Computed values

orthorhombic ZrNbCN (Pmma) was studied in TM, where its unit cell volume (8 atoms) equals 92.58 Å³.
orthorhombic RbSn₂F₅ (Fmm2) was studied in r2SCAN+rVV10, where its cell volume V (Z = 4) equals 563.2 Å³ and its volume per atom equals 17.60 Å³.
marcasite-type RuSb2 (Pnnm) was studied in DFT (PBEsol), where its unit cell volume (6 atoms) equals 126.0 Å³ and its volume per atom equals 21.00 Å³.
Within r2SCAN meta-GGA, tetragonal MgNi₂Al (P4/mmm) is found to have a cell volume V of 50.93 Å³ and a number of atoms in the cell of 4.